Computed values

At the MS2 level, TaNbMoNi in F-43m shows a cell volume (16 atoms) of 246.1 Å³.

According to r2SCAN, A15 trichromium silicide has a unit-cell volume of 91.68 Å³ and a number of formula units Z of 2.

At the PET-MAD-S 1.6 (machine-learned potential) level, face-centered cubic aluminum shows a unit cell volume (4 atoms) of 63.72 Å³.

At the PBEsol level, ordered Ga0.8In0.2As0.2P0.8 in C2 shows a volume of the conventional unit cell (20 atoms) of 431.6 Å³.

At the OFR2 level, Sc6InGa2S3 in C2/m shows a unit cell volume (24 atoms) of 464.7 Å³ and a volume per atom of 19.36 Å³.

According to r²SCAN+rVV10, LaMgSb3 in Pbcm has a unit-cell volume of 556.0 Å³ and a number of atoms in the cell of 20.

According to LDA, GeSSe in P3m1 has a cell volume V (Z = 1) of 60.48 Å³ and a volume per atom of 20.16 Å³.

At the r2SCAN level, CsKNH5 in Cm shows a unit cell volume of 289.1 Å³ and a number of atoms in the cell of 16.

According to r2SCAN, BaGaAu4 in P6/mmm has a cell volume of 140.7 Å³, a number of atoms in the cell of 6 and a volume per atom of 23.45 Å³.

At the GFN1-xTB (tight binding) level, Al5P2As2Bi in R3m shows a cell volume V (hexagonal axes, 30 atoms) of 723.9 Å³.

According to r2SCAN, LaYAg in Pnma has a unit cell volume (Z = 4) of 354.7 Å³.

According to PET-MAD-S 1.6 (machine-learned potential), In2AlP2As in Cm has a unit-cell volume (Z = 2) of 295.9 Å³.

At the r2SCAN level, AlGeNO2 in Imma shows a unit cell volume (20 atoms) of 185.9 Å³.

According to MACE-MPA-0 (machine-learned potential), Cs2CuAuCl6 in I4/mmm has a cell volume (20 atoms) of 610.0 Å³ and a volume per atom of 30.50 Å³.

At the SCAN level, stishovite (silica) in P4_2/mnm shows a unit cell volume of 46.57 Å³ and a number of formula units Z of 2.

According to rMS-RPBEl, Cu3InTiSe4 in P-43m has a volume of the unit cell of 221.9 Å³ and a number of atoms in the cell of 9.

According to PBE, L12 ScAl3 in Pm-3m has a unit-cell volume of 69.23 Å³ and a number of atoms in the cell of 4.

According to PBE+D3(BJ), WSTe in P6_3mc has a unit cell volume (6 atoms) of 122.5 Å³.

At the r2SCAN level, KY(TeO3)2 in P2_1/c shows a cell volume (20 atoms) of 344.6 Å³.

At the PET-OMat-S (machine-learned potential) level, Co8NiAg in P3m1 shows a unit cell volume of 115.9 Å³, a number of formula units Z of 1 and a volume per atom of 11.59 Å³.

At the r2SCAN level, LaRhAs in I4_1md shows a unit cell volume of 264.2 Å³ and a number of formula units Z of 4.

At the HSE06 level, CsCl-type CoFe shows a volume of the unit cell of 23.61 Å³ and a number of formula units Z of 1.

At the PBEsol level, Sr3ZnN2O in P4/mmm shows a conventional cell volume of 126.5 Å³ and a number of formula units Z of 1.

At the OFR2 level, orthorhombic dinickel silicide shows a unit cell volume (Z = 4) of 127.6 Å³ and a volume per atom of 10.63 Å³.

At the r2SCAN level, Sc2NS in R-3m shows a cell volume (hexagonal axes) of 171.8 Å³ and a number of atoms in the cell of 12.

At the PBEsol level, Sc2RuAl in Fm-3m shows a unit cell volume of 276.8 Å³ and a number of atoms in the cell of 16.

At the BLYP level, Sn4ZnTe5 in I4/mmm shows a unit cell volume (Z = 2) of 687.9 Å³.

According to PBE, ZrTi2Si2Ge in Cmmm has a volume of the unit cell (12 atoms) of 196.4 Å³.

According to SevenNet-0+D3(BJ) (machine-learned potential), YLuPSbO8 in I-4m2 has a volume of the unit cell of 315.4 Å³, a number of formula units Z of 2 and a volume per atom of 13.14 Å³.

According to r2SCAN, RhCu2Al4 in I4/mmm has a cell volume (14 atoms) of 202.2 Å³.

At the r²SCAN+rVV10 level, Ge2SbSe3 in P21/m shows a volume of the unit cell of 310.9 Å³ and a number of formula units Z of 2.

At the r2SCAN level, Zr8Sn in I4/mmm shows a conventional cell volume (Z = 2) of 412.4 Å³.